Task: estimate the r2SCAN+rVV10 with HSE06 band edges result for CdBr2/Bi2Se3 bilayer.
Answer: electron barrier from Bi2Se3 into CdBr2 1.89 eV

Task: estimate the DFT (r2SCAN) result for Nb12Si31W57 glass (remark: a learned potential made the glass; this method failed its lab check).
Answer: thermal conductivity at 300 K 4.63 W/mK, κe at 300 K 4.15 W/mK and κph at 300 K 0.48 W/mK